Calculated properties

Neutral V_Ti in Ti4Cr2Ge5 (Ibam, no. 72) (site 8j at 0.24 0.44 0, Ti-rich) was studied in r²SCAN, where its energy of formation equals 2.14 eV.
Within HSE, omega-Ti is found to have a lowest zone-center optical phonon frequency (negative if imaginary) of 119.1 1/cm.
Within GGA-PBEsol, Rh5Ni (P4/mmm, no. 123) is found to have an a-axis length of 2.663 angstrom, a unit-cell edge length c of 11.01 angstrom, a mass density of 12.19 g/cm³ and an average nearest-neighbour interatomic distance of 2.607 angstrom.
The (111) surface of Ba2CeS4 (Pbam) was studied in r²SCAN+rVV10, where its surface energy γ equals 0.66 J/m2.
Hf2V2O8(SO4) (Cc) was studied in r²SCAN, where its closest S–O contact distance equals 1.47 angstrom, its closest V–O contact distance equals 1.69 angstrom and its closest Hf–O contact distance equals 1.99 angstrom.
MgPdAuGa (Pmmm, no. 47) was studied in r²SCAN, where its closest Mg–Au contact distance equals 2.75 angstrom and its closest Pd–Ga contact distance equals 2.75 angstrom.
Within r²SCAN, MgCdS2 (Pna21) is found to have a c_v at 298 K of 0.448 J g⁻¹ K⁻¹.
Within r²SCAN + spin-orbit coupling, K6Br5F (C2/m, no. 12) is found to have a valence-band spin splitting of 0.00 meV, a valence-band spin-splitting coefficient α of 0.00 eV Å, a SOC-induced conduction-band spin splitting of 0.00 meV and a spin-splitting coefficient α_CB of 0.00 eV Å.
LaCuAgGe2 (I-4m2, no. 119) was studied in HSE, where its density of states within about 0.2 eV of the Fermi energy equals 0.199 states/eV per atom.
Y2AuAl6Si4 (R-3m, no. 166) was studied in r²SCAN, where its density of electronic states at ε_F equals 0.22 per eV per atom.
Within r²SCAN, MgIn10O16 (R3m) is found to have a largest eigenvalue of κ_lat (r2SCAN, phonon BTE, T = 300 K) of 7.93 W/(m·K).
Mn2Nb2O7 (C2/m, no. 12) was studied in r²SCAN+U, where its hole effective mass along [010] equals 2.9 m₀ and its hole mass 2° off the a-axis equals 7.6 m₀.
BaAu2Sn2 (P21/m, no. 11) was studied in r²SCAN (remark: doubtful), where its density of states within about 0.2 eV of the Fermi energy equals 0.466 states/eV per atom.
In2AlP2As (I-4m2, no. 119) (on the lattice of Ga2AlP2As) was studied in optB88-vdW, where its theoretical E_g^dir equals 1.492 eV.
Within r²SCAN+rVV10, Zr3Ti2Ge3 (P63/mcm, no. 193) is found to have a bulk modulus of 137 GPa.
beta-AgCuPO4 (001) (Cu-terminated, with 2 O beneath) was studied in r²SCAN, where its local moment on the copper atoms nearest the surface equals 0.61 μ_B.